| Compound | Symmetry | Functional | Remark | Net magnetic moment [μB/formula unit] |
|---|---|---|---|---|
| tetragonal UPdSb2 | P4/nmm, no. 129 | r²SCAN+rVV10 | - | 0.00 |
| tetragonal VGaAl2 | I4/mmm, no. 139 | r²SCAN+rVV10 | - | 0.00 |
| monoclinic Ba4PbBiO8 | P2/m, no. 10 | r2SCAN meta-GGA | - | 0.00 |
| orthorhombic BaAl4O7 | Pnma, no. 62 | r2SCAN meta-GGA | - | 0.00 |
| hexagonal Zr6FeZn2 | P-62m, no. 189 | DFT (PBEsol) | - | 0.00 |
| cubic SrIr4Bi12 | Im-3, no. 204 | r²SCAN+rVV10 | - | 0.00 |
| tetragonal Pr2Zr2O5S2 | I4/mmm, no. 139 | PBEsol+SOC | another spin order may be lower | 3.94 |
| rhombohedral K2Mn(SeO3)2 | R-3m, no. 166 | r²SCAN+U | - | 0.00 |
| beta-FeSO4 | - | r²SCAN+D4 | in its own antiferromagnetic order | 0.00 |
| NaBa3RuO6 | R-3c | r2SCAN meta-GGA | - | 0.00 |
| Ta2Al3Co3 | C222 | DFT-LDA | - | 0.00 |
| rhombohedral RbPCl6 | R-3m, no. 166 | r²SCAN+rVV10 | - | 0.00 |
| monoclinic Li2Ni23O24 | P2/m, no. 10 | r²SCAN+U | - | 0.00 |
| monoclinic AgPd7O12 | P2/m, no. 10 | r2SCAN meta-GGA | the magnetic order is undecided | 0.68 |
| orthorhombic Mg2SnO4 | Cmmm, no. 65 | r2SCAN meta-GGA | - | 0.00 |
| ScIr2In | Fm-3m | r2SCAN meta-GGA | - | 0.00 |
| TmCo2B2C | I4/mmm | HISS | another spin order may be lower | 3.73 |
| spinel Na2WO4 | - | r2SCAN meta-GGA | - | 0.00 |
| rhombohedral In7P5Te3 | R3m, no. 160 | r²SCAN+rVV10 | - | 0.00 |
| hexagonal HfCrN2 | P-6m2, no. 187 | DFT (PBEsol) | another spin order may be lower | 1.69 |
| Ag3RhHfO5 | Cc | r2SCAN meta-GGA | - | 0.00 |
| NaCrO(AsO4) | C2/c | r²SCAN+U | the magnetic order is undecided | 2.0 |
| monoclinic Ce(CO3)(OH)2 | P2_1, no. 4 | r²SCAN+rVV10 | - | 0.00 |
| cubic Ac2ScAlO6 | Fm-3m, no. 225 | r²SCAN+rVV10 | - | 0.00 |
| hexagonal CrPt3 | P6_3/mmc, no. 194 | DFT (PBEsol) | other calculations of this phase find no net moment | 2.32 |
| cubic Fe3Ni | Fm-3m, no. 225 | DFT (PBEsol) | - | 8.44 |
| rhombohedral Si4N5 | R-3, no. 148 | r2SCAN meta-GGA | - | 0.00 |
| orthorhombic La3Fe8B6 | Fmmm, no. 69 | r2SCAN meta-GGA | - | 0.00 |
| hexagonal Fe4PtNi | P6/mmm, no. 191 | DFT (PBEsol) | another spin order may be lower | 8.26 |
| monoclinic Co2AgPd | P2_1/m, no. 11 | DFT (PBEsol) | another spin order may be lower | 3.73 |
| monoclinic MnTeS4 | P2/m, no. 10 | r²SCAN+rVV10 | - | 0.00 |
| L12 CrNi3 | - | SCAN+rVV10 | - | 2.23 |